Simulation summary

## Ti7MnFe16Si8 in Fm-3m
r2SCAN, harmonic results
first phonon band gap edge ratio from r2SCAN (upper/lower, 1 when there is no gap): 1
E_ZPE (r2SCAN): 54.2 meV/atom
r2SCAN vibrational entropy at 298 K: 621 J/(mol K)

## Sr2NH in R-3m
r²SCAN results
heat capacity at constant volume (50 K): 20.4 J/(mol K)
heat capacity at constant volume (100 K): 44.0 J/(mol K)
heat capacity at constant volume (200 K): 68.4 J/(mol K)
heat capacity at constant volume (298 K): 80.8 J/(mol K)
heat capacity at constant volume (600 K): 94.0 J/(mol K)
heat capacity at constant volume (1000 K): 97.6 J/(mol K)

## Ta5N6 in P6_3/mcm
r²SCAN results
vib. entropy (50 K): 15 J/(mol K)
vib. entropy (100 K): 58 J/(mol K)
vib. entropy (200 K): 142 J/(mol K)
vib. entropy (298 K): 213 J/(mol K)
vib. entropy (600 K): 375 J/(mol K)
vib. entropy (1000 K): 507 J/(mol K)

## ZrTi2Fe3 in P4/mmm
PBEsol+DMFT results
Sommerfeld parameter γ: 7.056 mJ/(mol K²)